Simulation summary

With DFT (r2SCAN), we obtain for Sc<sub>5</sub>Rh<sub>4</sub>Pt (P4/mmm, #123) a mean atomic volume of 16.8 Å3/atom. With DFT (r2SCAN), we obtain for BaPt2O6 (P-31m) a barium phonon band centre of 86 cm⁻¹, a platinum phonon band centre of 194 cm⁻¹ and an oxygen phonon band centre of 445 cm⁻¹. Calculations on FePd<sub>3</sub>Cu<sub>2</sub> (Cmmm, #65) with DFT (r2SCAN) yield a net magnetization of 0.67 μ_B/atom. With DFT (r2SCAN), we obtain for K<sub>4</sub>CdV<sub>5</sub>O<sub>15</sub>Cl (P4, #75) a C16 of 2.5 GPa. Calculations on Ta<sub>4</sub>FeGe (P4/mcc, #124) with DFT (r2SCAN) yield an occupation n_5d per Ta atom of 4.0, a DOS-weighted average of E − E<sub>F</sub> over occupied Ta 5d states of -2.26 eV, an occupation n_3d per Fe atom of 6.8, a DOS-weighted average of E − E<sub>F</sub> over occupied Fe 3d states of -2.50 eV, an occupation n_4s per Ge atom of 1.2 and a DOS-weighted average of E − E<sub>F</sub> over occupied Ge 4s states of -9.91 eV. Calculations on Al(111) on GaN(11−20) (wurtzite structure) with r2SCAN+rVV10 yield an interface spacing of 2.15 Å. With r2SCAN+U, we obtain for K<sub>3</sub>CaPu<sub>2</sub>O<sub>9</sub> (Cm, #8) a net magnetization of 0.07 μ_B/atom. With DFT (r2SCAN), we obtain for Ti<sub>6</sub>CSe<sub>2</sub> (C2/m, #12) a shear elastic modulus of 73 GPa and an elastic modulus of 189 GPa. With DFT (r2SCAN), we obtain for TmPd2Ge (Pnma, No. 62) an average interband ε₂ between 800 and 2500 nm of 30. Calculations on Rb<sub>3</sub>(B<sub>12</sub>H<sub>12</sub>)At (R-3m, #166) with hybrid DFT (HSE06) yield a calculated energy gap of 5.25 eV. Calculations on AgNCO (R-3, #148) (at p = 4 GPa) with hybrid DFT (HSE06) yield a calculated min. direct gap of 4.366 eV. Calculations on HfTa8Pt8AuGa9 (P31m) with DFT (r2SCAN) yield a formation energy ΔE<sub>cp</sub> relative to the most competing phases of 20 meV per atom.